Computed values

Q: What does r2SCAN+rVV10 and r2SCAN give for K2SiP2 (Ibam)?
A: The effective longitudinal optical phonon frequency is 30 meV.

Q: What does r2SCAN+rVV10 give for RuI$_3$Cl (Cmcm)?
A: The Cl NQCC (absolute value) is 33.1 MHz and the highest Cl NQR frequency is 16.5 MHz.